Within PBEsol+DMFT, Ni8Sn [I4/mmm] is found to have a largest long-lived d-shell local moment in the paramagnetic state of 0.242 μB, a maximum instantaneous local moment of a d shell of 1.024 μB and a quasiparticle mass renormalisation of 2.001.
CuO2F [C222_1] was studied in PBEsol+DMFT, where its largest long-lived d-shell local moment in the paramagnetic state equals 0.104 μB, its maximum instantaneous local moment of a d shell equals 0.915 μB and its quasiparticle mass renormalisation equals 1.465.
Within PBEsol+DMFT, LaNi2Ge2 [I4/mmm] is found to have a largest long-lived d-shell local moment in the paramagnetic state of 0.096 μB, a maximum instantaneous local moment of a d shell of 0.999 μB and a quasiparticle mass renormalisation of 1.255.
Mn2GeS4 [Fd-3m] was studied in PBEsol+DMFT, where its largest long-lived d-shell local moment in the paramagnetic state equals 4.484 μB and its maximum instantaneous local moment of a d shell equals 4.531 μB.
Hf2NbAl [Cmcm] (uniaxial [001] strain of -3%) was studied in PBEsol+DMFT, where its largest long-lived d-shell local moment in the paramagnetic state equals 0.170 μB, its maximum instantaneous local moment of a d shell equals 1.733 μB and its quasiparticle mass renormalisation equals 1.065.
Within PBEsol+DMFT, CoCuAuNi2 [P4mm] is found to have a largest long-lived d-shell local moment in the paramagnetic state of 1.418 μB, a maximum instantaneous local moment of a d shell of 1.779 μB and a quasiparticle mass renormalisation of 4.159.
the ScMnGe(0 0 1) surface [P4/nmm] (6.7 Å thick layer) was studied in PBEsol+DMFT, where its largest long-lived d-shell local moment in the paramagnetic state equals 2.245 μB and its maximum instantaneous local moment of a d shell equals 2.787 μB.
Within PBEsol+DMFT, Pd3In [Pm-3m] (uniaxial [110] strain of +1.6%) is found to have a largest long-lived d-shell local moment in the paramagnetic state of 0.034 μB, a maximum instantaneous local moment of a d shell of 0.680 μB and a quasiparticle mass renormalisation of 1.056.
Within PBEsol+DMFT, the neutral O_i defect in Hf6NbC7 [R-3m] (supercell size: 42 atoms) is found to have a largest long-lived d-shell local moment in the paramagnetic state of 0.079 μB and a maximum instantaneous local moment of a d shell of 1.647 μB.
TiNi2Al [P4/mmm] was studied in PBEsol+DMFT, where its largest long-lived d-shell local moment in the paramagnetic state equals 0.148 μB, its maximum instantaneous local moment of a d shell equals 1.613 μB and its quasiparticle mass renormalisation equals 1.265.
Within PBEsol+DMFT, Co3Cu2Ni [C2/m] (lattice fixed to that of Co3Cu2Al) is found to have a largest long-lived d-shell local moment in the paramagnetic state of 1.102 μB, a maximum instantaneous local moment of a d shell of 1.698 μB and a quasiparticle mass renormalisation of 3.015.
L12 VRh3 ((111) in-plane biaxial strain of +2.4%, no out-of-plane cell relaxation) was studied in PBEsol+DMFT, where its largest long-lived d-shell local moment in the paramagnetic state equals 0.164 μB, its maximum instantaneous local moment of a d shell equals 1.889 μB and its quasiparticle mass renormalisation equals 1.220.
Within PBEsol+DMFT, AgNi7 [R-3m] is found to have a largest long-lived d-shell local moment in the paramagnetic state of 0.363 μB, a maximum instantaneous local moment of a d shell of 1.045 μB and a quasiparticle mass renormalisation of 2.475.
The Fe_Cd defect in chalcopyrite CdGeP2 [I-42d] (1/8 substitution) was studied in PBEsol+DMFT, where its largest long-lived d-shell local moment in the paramagnetic state equals 3.770 μB and its maximum instantaneous local moment of a d shell equals 3.821 μB.
Within PBEsol+DMFT, IrCo5Ag2 [Amm2] (-1% uniaxial strain along [001]) is found to have a largest long-lived d-shell local moment in the paramagnetic state of 1.579 μB and a maximum instantaneous local moment of a d shell of 1.851 μB.
Mg2Rh2Ge [C2/m] was studied in PBEsol+DMFT, where its largest long-lived d-shell local moment in the paramagnetic state equals 0.044 μB, its maximum instantaneous local moment of a d shell equals 1.051 μB and its quasiparticle mass renormalisation equals 1.056.